We ran DFT (r2SCAN) on BaRhPtIn2 (P4/nmm, tetragonal) and found that its density of states at the Fermi level with spin-orbit coupling is 0.44 per eV per atom.
We ran DFT (r2SCAN) on Pt2AgGe4 (C2/m, monoclinic) and found that its density of states at the Fermi level with spin-orbit coupling is 0.33 per eV per atom.